Simulation summary

Within HSE06, Er1 K2 Nd1 Te4 [P2/m, #10] (remark: 4f levels left out) is found to have a calculated minimum vertical gap between the valence and conduction bands of 1.86 eV, a calculated E_gap with SO coupling of 1.56 eV and a calculated lowest direct energy gap with spin–orbit effects of 1.56 eV.

Ce1 F6 Sr1 [Fm-3m, #225] was studied in HSE06, where its calculated minimum vertical gap between the valence and conduction bands equals 5.58 eV, its calculated E_gap with SO coupling equals 5.41 eV and its calculated lowest direct energy gap with spin–orbit effects equals 5.41 eV.

Within r2SCAN+rVV10, C12H10Cl2N2O4Pd [P-1, #2] is found to have a calculated minimum vertical gap between the valence and conduction bands of 1.64 eV.

Cs1 Lu1 Mn1 S3 [Cmcm, #63] was studied in r2SCAN+rVV10, where its calculated minimum vertical gap between the valence and conduction bands equals 2.18 eV.

Within HSE06, PrTeCl [P4/nmm] (remark: 4f levels left out) is found to have a calculated minimum vertical gap between the valence and conduction bands of 1.01 eV, a calculated E_gap with SO coupling of 0.71 eV and a calculated lowest direct energy gap with spin–orbit effects of 0.71 eV.

Within HSE06, Cs1 O6 V1 W1 [Cc, #9] is found to have a calculated minimum vertical gap between the valence and conduction bands of 4.28 eV and a mass density of 5.81 g/cm3.

Ge1 Hf1 K1 Na1 O5 [P21, #4] was studied in HSE06, where its calculated minimum vertical gap between the valence and conduction bands equals 5.34 eV.

Within HSE06, Ca1 Np1 O4 [C2/m, #12] is found to have a calculated minimum vertical gap between the valence and conduction bands of 2.64 eV and a calculated E_gap with SO coupling of 2.27 eV.